DFT results

TiNb2Mo3 (Cmm2), +3.6% biaxial strain in the (100) plane, other dimensions held by vdW-DF2 → density of electronic states g(E) within roughly 0.2 eV on either side of the Fermi level 1.235 states/eV per atom, energy difference ΔE with respect to the unstrained lattice 47.82 meV atom⁻¹, mean in-plane stress (negative in compression) 11.44 GPa
TaFeB (P-62m) by r²SCAN → high-frequency edge of the phonon DOS 635 cm^-1, average phonon frequency ⟨ω⟩ 320 cm^-1, Debye temperature Θ_D based on the mean phonon frequency ⟨ω⟩ 613 K, largest gap in the vibrational density of states (VDOS) 153 cm^-1, zero-point energy 59.4 meV atom⁻¹, specific heat c_v at 298 K 0.243 J/g·K
NaLi2USe4 (I4/mmm) by r²SCAN → cell volume per atom 22.8 A^3/atom
ErTiGe (P4/nmm), (001) surface, ending in Er over Ge by r²SCAN (remark: 4f moments left out) → Ti magnetic moment (topmost sites, within atomic spheres) 0.70 Bohr magnetons
film of magnesium aluminate (111) [Fd-3m] on nickel phosphorus trisulfide (001) [C2/m] by r2SCAN+rVV10 → interface separation energy 0.774 J/m^2, shortest distance across the interface 2.34 Å, potential step due to the interface dipole -0.800 eV
BaAgAs (P63/mmc), Ag_i by r2SCAN+rVV10 with HSE06 band edges (remark: further charges may be stable) → (+/-) thermodynamic transition level above the valence band edge 0.39 eV, (+/-) thermodynamic transition level below the conduction band edge 0.30 eV
CaCo (R-3m) by r2SCAN+rVV10 → elastic constant C11 90.9 GPa, elastic constant C12 39.4 GPa, elastic constant C13 7.2 GPa, elastic constant C33 57.1 GPa, elastic constant C44 7.4 GPa, elastic constant C14 2.9 GPa
ordered Hg0.5Cd0.5S (R3m) by r2SCAN + spin-orbit coupling (remark: The undoped crystal's own electrons and holes change the coefficient by 10 μV/K or more up to 10¹⁸ per cm³ at 600 K and up to 10¹⁹ at 900 K, and the second set's often at heavier doping and lower temperature too. Those values, of which some even have their sign reversed, hang on the gap, and on giving electrons and holes the same relaxation time. r2SCAN usually makes a gap too narrow. HSE06 gives these bands a gap of 1.11 eV) → 300 K thermoelectric power (TEP) without doping -680 uV/K, 600 K thermoelectric power (TEP) without doping -316 uV/K, 900 K thermoelectric power (TEP) without doping -198 uV/K
Ca2InGa2 (Cmmm) by r²SCAN → occupation n_5s per In atom 1.4, centre of gravity of the occupied In 5s states with respect to the Fermi energy -5.26 eV, occupation n_5p per In atom 2.6, centre of gravity of the occupied In 5p states with respect to the Fermi energy -1.75 eV, occupation n_4s per Ga atom 1.3, centre of gravity of the occupied Ga 4s states with respect to the Fermi energy -6.42 eV
Sc4Mg5Ni2 (P2/m) by r²SCAN → elastic constant C11 87.3 GPa, elastic constant C12 31.4 GPa, elastic constant C13 27.9 GPa, elastic constant C22 85.7 GPa, elastic constant C23 34.1 GPa, elastic constant C33 113 GPa
W3SiN5 (P321) by r²SCAN → E_form -0.71 eV atom⁻¹
MgGa2GeN4 (I-42m) by HSE12 → theoretical electronic band gap 3.84 eV